Calculated properties

Q: What does GGA-PBEsol give for MgIn6Sn2 (P-3m1)?
A: The lattice constant a is 5.172 Å, the lattice constant c is 9.883 Å, the density is 6.895 g/cm³, the mean distance to the nearest neighbour is 3.138 Å and the shortest distance between two atoms is 3.078 Å.